orthorhombic Ag2GeSeS2 (Cmc21, orthorhombic), hole carriers / HSE06 with spin–orbit coupling / highest power factor over relaxation time (300 K): 12 ×10¹⁰ W/(m K² s) / highest power factor over relaxation time (600 K): 29 ×10¹⁰ W/(m K² s) / highest power factor over relaxation time (900 K): 40 ×10¹⁰ W/(m K² s)
PdTe2(0001)/MoO3(100) junction / r2SCAN+rVV10 (remark: this method failed a lab check: work of separation) / work of separation: 0.37 J/m²
orthorhombic Zn2SnO4 (Cmmm, orthorhombic) / r2SCAN with HSE06 band edges / n type limit below conduction band: -0.89 eV
Cu3AsSeS3 (Cm) / r2SCAN meta-GGA / highest mode slope: 7.2 cm-1/GPa / highest mode Gruneisen parameter: 1.78 / least Gruneisen parameter of modes from 50 cm-1: -1.3 / bulk modulus: 77 GPa
LiNbO2(0001)/ZnPdF6(0001) junction / r2SCAN+rVV10 / work of separation: 2.92 J/m² / shortest distance across: 1.80 Å / interface dipole: -7.03 eV
glassy lanthanum-oxygen (40 at.% La and 60 at.% O), niobium at the lanthanum position, mean over sites / HSE06 hybrid DFT (remark: this method missed its lab check; a learned potential made the glass; only 1 of 6 sites gave a value) / vertical level above valence band (charge 0 to -1): 4.68 eV / vertical level below conduction band (charge 0 to -1): 0.24 eV
tetragonal TiWV2Ge2 (P4mm, tetragonal) / DFT (PBEsol) (remark: doubtful: the cell is unstable against strain in DFT) / elastic constant C11: 210.9 GPa / elastic constant C12: 239.9 GPa / elastic constant C13: 129.6 GPa / elastic constant C33: 365.6 GPa / elastic constant C44: 86.43 GPa
monoclinic TlSbO2 (Cc, monoclinic) / Meep, on r2SCAN with the gap of HSE06 / wire-grid extinction ratio at 248 nm: 34.8 dB / wire-grid transmittance at 248 nm: 44 %
CdZnO2 (P3m1) / r2SCAN meta-GGA / electron Frohlich coupling: 0.394 / electron polaron binding: 23 meV / electron polaron mass: 0.12 m_e / hole Frohlich coupling: 1.40 / hole polaron binding: 84 meV / mean longitudinal polar phonon: 59 meV
orthorhombic CoCrO4 (Pnma, orthorhombic) / r2SCAN+U / bulk over shear modulus: 1.61 / longitudinal sound speed: 4.14 km/s / transverse sound speed: 2.42 km/s / mean sound speed: 2.68 km/s / Debye temperature: 344 K / minimum lattice thermal conductivity: 0.93 W/(m K)
Sc2BAlN4 (P3m1) / r2SCAN meta-GGA (remark: without LO-TO splitting) / highest zone-center phonon frequency: 1135 cm⁻¹
Sr3As4 (Fdd2), neutral Sr vacancy, site 8a at 0 0 0, Sr-rich / r2SCAN+rVV10 / unrelaxed formation energy: 4.98 eV